Computed values

With r2SCAN+rVV10, we obtain for a H interstitial defect in Bi7Y8Te9 (space group Cmm2) a change in cell volume induced by one extra hydrogen atom of 5.4 Å3 and a ΔM_tot of the cell on adding one H atom of 0.00 μB.